DFT results

According to r2SCAN+rVV10, cubic La3Ag3Sb4 (I-43d, no. 220) has a volume of the unit cell of 1054 Å³, a number of formula units Z of 4 and a volume per atom of 26.34 Å³.
At the r2SCAN meta-GGA level, Dy6Ni2Ga (Immm) shows a unit cell volume (Z = 4) of 869.4 Å³.
At the DFT (PBEsol) level, tetragonal Fe4Ir (I4/m, no. 87) shows a conventional cell volume (Z = 2) of 117.8 Å³.
According to PBE+D3, wurtzite CdSe (P63mc, no. 186) has a unit cell volume of 115.2 Å³ and a number of atoms in the cell of 4.